Within hybrid DFT (HSE06), FeSbO<sub>4</sub> (space group P2/c, No. 13) is found to have a unit cell volume of 147.6 Å³ and a number of formula units Z of 2.
Within DFT (r2SCAN), MnRh<sub>3</sub>P (space group P4/nmm, No. 129) is found to have a unit-cell volume (Z = 2) of 139.2 Å³ and a volume per atom of 13.92 Å³.
ErPt (space group Pnma, No. 62) was studied in PET-OMat-S (machine-learned potential), where its unit cell volume equals 173.5 Å³, its number of formula units Z equals 4 and its volume per atom equals 21.69 Å³.
CsZnSbTe (space group P4/nmm, No. 129) was studied in DFT (PBE), where its conventional cell volume (8 atoms) equals 303.2 Å³ and its volume per atom equals 37.90 Å³.
SrTaCu<sub>2</sub>As<sub>3</sub> (space group Pnma, No. 62) was studied in r2SCAN+rVV10, where its unit cell volume equals 531.2 Å³, its number of formula units Z equals 4 and its volume per atom equals 18.97 Å³.
Within DFT (PBEsol), InGaAs<sub>2</sub> (space group R-3m, No. 166) is found to have a unit-cell volume (hexagonal axes) of 247.2 Å³ and a number of formula units Z of 3.
Within DFT (LDA), HfTiO<sub>4</sub> (space group Pm, No. 6) is found to have a unit-cell volume of 59.35 Å³ and a number of atoms in the cell of 6.
Ba<sub>2</sub>ZrTiO<sub>6</sub> (space group Fm-3m, No. 225) was studied in DFT (PBE), where its cell volume V equals 564.2 Å³ and its number of atoms in the cell equals 40.